Compound & Space group & System & Functional & Remark & Result & observed \\
\hline
Ag3AuTe2 (silver gold telluride) & R32 & - & r²SCAN & - & ρ_calc 7.374 g/cc; mean nearest-neighbour (NN) spacing 2.651 Å; lattice parameter a 8.170 Å; cell length c 9.067 Å; mean distance between the tellurium site and the 4 closest atoms 2.685 Å & Ag3AuTe2 (petzite, cubic, I4132): density = 9.214 g/cm³ (298 K, X-ray density) \\
amorphous Ge0.23Si0.18Sb0.18Se0.41 & - & - & r2SCAN+rVV10 & a learned potential made the glass & density d 4.39 g/cc & - \\
amorphous Si0.5Y0.29La0.21O1.75 & - & - & r2SCAN+rVV10 & a learned potential made the glass & density d 4.25 g/cc & - \\
CuMnO2 (copper manganese oxide) & C2/m & - & r2SCAN+U & - & ρ_calc 5.39 g/cc; formation energy with respect to competing phases -28 meV per atom & density = 5.34 g/cm³ (crednerite) \\
Zn4SSe2Te & P4/mmm & - & r²SCAN & - & ρ_calc 6.149 g/cc; mean nearest-neighbour (NN) spacing 2.536 Å; lattice parameter a 3.810 Å; cell length c 10.77 Å; mean distance between the zinc site and the 6 closest atoms 2.695 Å & - \\
Li2(NH3)2AsH & P1 & - & vdW-DF3-opt2 & - & ρ_calc 1.64 g/cc; formation energy with respect to competing phases 31 meV per atom & - \\
amorphous Ti0.6Zr0.28Mg0.12O1.88 & - & - & r2SCAN+rVV10 & a learned potential made the glass & volumetric mass density 4.377 g/cc; elastic modulus (E) 130.893 GPa; average number of nearest neighbors per cation 5.976; average distance between bonded atoms 2.018 Å; per-atom formation energy -3.384 eV/atom & - \\
amorphous Fe0.61B0.2P0.19 & - & - & r²SCAN & a learned potential made the glass & density d 6.69 g/cc & - \\
Ti3Sn2O8 & R-3m & - & r²SCAN & - & ρ_calc 4.06 g/cc; E_coh 6.00 eV/atom & - \\
TiNiRh2 intermetallic & P4/mmm & - & r²SCAN & - & ρ_calc 9.87 g/cc; formation energy with respect to competing phases 3 meV per atom; E_coh 5.67 eV/atom; N(EF) 0.79 per eV per atom & - \\
KCuGeS3 & C2/c & - & r²SCAN & - & ρ_calc 3.32 g/cc; formation energy with respect to competing phases 1 meV per atom; E_coh 3.68 eV/atom & - \\
ordered Mo0.5W0.5Ge2 & Cmmm & 1 + 1 superlattice & r²SCAN & - & ρ_calc 10.48 g/cc; mean nearest-neighbour (NN) spacing 2.667 Å; lattice parameter a 4.698 Å; length of lattice vector b 8.185 Å; cell length c 4.699 Å; mean bond length at the W site for 10-fold coordination 2.712 Å & - \\
FeSc2TaS6 (iron scandium tantalum sulfide) & P6_3/mcm & - & r2SCAN+rVV10 & - & ρ_calc 4.21 g/cc; formation energy with respect to competing phases 137 meV per atom; E_coh 5.47 eV/atom; N(EF) 0.30 per eV per atom & - \\
Ag2Ti2O5 (silver titanium oxide) & C2/m & no spin & r²SCAN & - & ρ_calc 5.83 g/cc; E_coh 5.55 eV/atom & - \\
Hf3Ru4In intermetallic & Im-3m & - & r²SCAN & - & ρ_calc 13.19 g/cc; formation energy with respect to competing phases 7 meV per atom; E_coh 6.54 eV/atom; N(EF) 0.34 per eV per atom & - \\
DyVO3 & Pnma & - & r2SCAN+U & - & ρ_calc 7.77 g/cc; formation energy with respect to competing phases -59 meV per atom & - \\
Mg3As2Te2Se4 & R-3m & - & r2SCAN+rVV10 & - & ρ_calc 5.12 g/cc; formation energy with respect to competing phases 24 meV per atom; E_coh 3.28 eV/atom & - \\
pseudobrookite Sc2TiO5 & - & - & r²SCAN & - & ρ_calc 3.62 g/cc; E_coh 7.02 eV/atom & - \\
amorphous Fe0.68Co0.19B0.13 & - & - & r²SCAN & a learned potential made the glass & volumetric mass density 7.668 g/cc; mean coordination 12.38; average distance between bonded atoms 2.506 Å; per-atom formation energy 0.043 eV/atom & - \\
Zr2NiGe2 (zirconium nickel germanide) & C2/m & - & LDA & - & ρ_calc 7.98 g/cc; N(EF) 0.61 per eV per atom & - \\
D03-ordered Fe3Al & - & - & r²SCAN & - & ρ_calc 6.67 g/cc; formation energy with respect to competing phases 46 meV per atom; E_coh 4.54 eV/atom; N(EF) 1.13 per eV per atom & density = 6.72 g/cm³ (DO3, listed for Cr-containing Fe3Al (about 5% Cr, minor Mo, Nb, Zr, B)) \\
ScV2O6 (scandium vanadium oxide) & Cm & - & r2SCAN+U+rVV10 & - & ρ_calc 3.49 g/cc; formation energy with respect to competing phases 75 meV per atom & - \\
amorphous Ge0.23Si0.29Se0.24S0.24 & - & - & r2SCAN+rVV10 & a learned potential made the glass & density d 3.30 g/cc & - \\
LiAcBi intermetallic & P4/nmm & - & r2SCAN+rVV10 & - & ρ_calc 8.28 g/cc; formation energy with respect to competing phases 36 meV per atom; E_coh 3.55 eV/atom; N(EF) 0.19 per eV per atom & - \\
Ag3Po & Pmmn & - & r²SCAN & - & ρ_calc 10.23 g/cc; formation energy with respect to competing phases 80 meV per atom; E_coh 2.62 eV/atom; N(EF) 0.31 per eV per atom & - \\
L12 TaCo3 & Pm-3m & - & r²SCAN & - & ρ_calc 12.54 g/cc; N(EF) 0.67 per eV per atom & density = 12.25 g/cm³ (α, Cu3Au type, X-ray density, metastable phase, X-ray diffraction) \\
Sr3Co2O5Br2 & Cmce & - & r2SCAN+U+rVV10 & - & ρ_calc 5.22 g/cc; formation energy with respect to competing phases 7 meV per atom & - \\
Ni3Ga3Bi & P-3m1 & - & r²SCAN & - & ρ_calc 8.98 g/cc; formation energy with respect to competing phases 50 meV per atom; E_coh 3.83 eV/atom; N(EF) 0.34 per eV per atom & - \\
amorphous Si0.56Al0.3P0.14O1.92 & - & - & r2SCAN+rVV10 & a learned potential made the glass & density d 2.35 g/cc & - \\
Ni2FeAl & I4/mmm & - & r²SCAN & - & ρ_calc 7.16 g/cc & - \\
Dy9Y6H4O15F11 & Cm & - & r²SCAN & - & ρ_calc 7.02 g/cc; formation energy with respect to competing phases 11 meV per atom & - \\
amorphous Ta57La43 oxide & - & - & r2SCAN+rVV10 & a learned potential made the glass & volumetric mass density 7.246 g/cc; elastic modulus (E) 81.495 GPa; average number of nearest neighbors per cation 6.526; average distance between bonded atoms 2.242 Å; per-atom formation energy -3.392 eV/atom & - \\